First-principles data

O2Ti3 [R-3c], (0001)-oriented surface, outermost layer O, subsurface 3 Ti | r2SCAN | surface energy γ 2.12 J/m^2
Al2GaInO6 [C2/c], (001)-oriented surface, 5.2 Å film | HSE06 | surface energy γ 1.11 J/m^2
Al2Ba3Sn2 [Immm], (100)-oriented surface, 4.6 Å film | PBEsol | surface energy γ 0.71 J/m^2
MgS2Sc [R-3m], (11-20)-oriented surface, 10.8 Å film | mBEEF (remark: doubtful: it includes the strain energy of another functional's geometry) | surface energy γ 0.97 J/m^2
PbSn2GeTe4 [R3m], (01-18) surface | r2SCAN+rVV10 | surface energy γ 0.35 J/m^2
PbSnTe2 [R-3m], (21-34)-oriented surface | r2SCAN+rVV10 | surface energy γ 0.38 J/m^2
Cd3Hg2S4Se [I-4m2], (001)-oriented surface | r2SCAN (remark: may be polar) | surface energy γ 1.23 J/m^2
CsAlSn4Ge [Fdd2], (111) surface | r2SCAN | surface energy γ 0.47 J/m^2
arsenic telluride [P63cm], (10-10)-oriented surface | r2SCAN+rVV10 | surface energy γ 0.31 J/m^2
lanthanum tantalum oxynitride perovskite [Imma], (112)-oriented surface | r2SCAN+rVV10 | surface energy γ 1.84 J/m^2
wadsleyite (magnesium orthosilicate) [Imma], (120)-oriented surface | r2SCAN | surface energy γ 1.66 J/m^2
copper molybdate-III [P-1], (001)-oriented surface, outermost layer O, subsurface O and Mo | r2SCAN | surface energy γ 0.37 J/m^2
CdZnGe2AsP3 [P1], (21-1) surface | r2SCAN (remark: may be polar) | surface energy γ 0.80 J/m^2
BaSr2Sn3O9 [C2], (11-3) surface | r2SCAN+rVV10 | surface energy γ 1.54 J/m^2
chalcopyrite AlAs2Ga, (102)-oriented surface | r2SCAN | surface energy γ 0.79 J/m^2
TaNb4Se2S2 [C2/m], (001) surface, ending in Se over Nb | r2SCAN | surface energy γ 0.75 J/m^2